Computed values

Calculations on HfRuAl5 (space group P4/mmm) with r2SCAN meta-GGA yield a field gradient Vzz (Hf) of -11.7 ×10²¹ V/m², a field gradient's asymmetry (Hf) of 0.00, a quadrupole coupling size (Hf) of 955 MHz, a highest NQR line (Hf) of 205 MHz, a field gradient Vzz (Ru) of 0.56 ×10²¹ V/m² and a field gradient's asymmetry (Ru) of 0.00.

With r2SCAN+rVV10, we obtain for Ba2ScInS5 (space group Cmc2_1) (calculated at 600 K) a lattice thermal conductivity (a) of 1.7 W/(m K), a lattice thermal conductivity (b) of 0.74 W/(m K) and a lattice thermal conductivity (c) of 0.98 W/(m K).

Calculations on a silicon vacancy defect next to a hydrogen interstitial defect in disilicon dinitride oxide (space group Cmc2_1) with r2SCAN meta-GGA (remark: the host may rearrange around v_Si–H_i(+1); the host may rearrange around v_Si–H_i(0); v_Si–H_i(0) may not be converged) yield a metastable transition level above valence band (+1/0) of 1.14 eV.

Calculations on InAl2P2Sb (space group I-4m2) with GW (G0W0@PBE) yield a calculated smallest direct gap of 1.633 eV.

With r2SCAN+rVV10, we obtain for LaNi2(110)/Ti2N(110) a work of separation of 3.80 J/m², a shortest distance across of 2.31 Å and a contact potential of -0.74 eV.

Calculations on YNi2Tl (space group Pmma) with r2SCAN meta-GGA yield an interband ε2 (3 eV) of 13 and an interband ε2 (5 eV) of 6.4.

Calculations on electrons as charge carriers in CsSnSe3 (space group P-1) with HSE06 + spin-orbit coupling yield a Seebeck coefficient at 600 K (doping 1e+18 per cm³) of -562 μV/K, a Seebeck coefficient at 600 K (doping 1e+19 per cm³) of -366 μV/K, a Seebeck coefficient at 600 K (doping 1e+20 per cm³) of -186 μV/K and a Seebeck coefficient at 600 K (doping 1e+21 per cm³) of -66 μV/K.

Calculations on the Mössbauer hyperfine parameters of 237Np in Fr2NpF6 (space group P-3m1) with r2SCAN meta-GGA yield an isomer shift against NpAl2 (Np) of -7 mm/s.

Calculations on Ti3Te (space group Pm-3n) (+2% strain along the [001] axis, no transverse cell relaxation) with HSE06 hybrid DFT yield a density of states within about 0.2 eV of the Fermi level of 1.135 states/eV per atom, an energy relative to the unstrained cell of 2.369 meV/atom and a uniaxial stress, positive in tension of 2.293 GPa.

Calculations on Sc2GaSi (space group Amm2) with r2SCAN meta-GGA yield a plasma frequency of 3.61 eV, a rms Fermi velocity of 3.88 ×10⁵ m/s, a resistivity times mean free path of 15.4 ×10⁻¹⁶ Ω m², a lowest plasma frequency of 2.09 eV, a highest plasma frequency of 5.00 eV and a resistivity times mean free path along best axis of 8.07 ×10⁻¹⁶ Ω m².

With r2SCAN with HSE06 band edges, we obtain for a silicon-on-sulfur antisite in HP2-silicon(IV) sulfide (4e site (0.41, 0.14, 0.58)) a transition level above valence band (+2/+1) of 0.91 eV, a transition level below conduction band (+2/+1) of 2.95 eV, a transition level above valence band (+1/0) of 1.29 eV, a transition level below conduction band (+1/0) of 2.57 eV, a transition level above valence band (0/-1) of 2.73 eV and a transition level below conduction band (0/-1) of 1.13 eV.

With r2SCAN meta-GGA, we obtain for the Al/BP(110) interface an interface energy of 1.44 J/m².

With r2SCAN meta-GGA, we obtain for Ta9Bi2N4 (space group P-3) a density of 13.51 g/cm³, a cohesive energy of 7.08 eV/atom and a states at Fermi level of 0.353 per eV per atom.

With SOGGA, we obtain for HfTa3V8 (space group P3m1) a density of states within about 0.4 eV of the Fermi level of 1.231 states/eV per atom.

Calculations on FrICl6 (space group R-3m) with r2SCAN+rVV10 yield an energy above hull of 13 meV/atom, a density of 3.67 g/cm³ and a formation energy with spin-orbit coupling of -0.841 eV/atom.

Calculations on AuIn2 (space group C2/c) with HSE06 hybrid DFT yield a density of states within about 0.2 eV of the Fermi level of 0.307 states/eV per atom.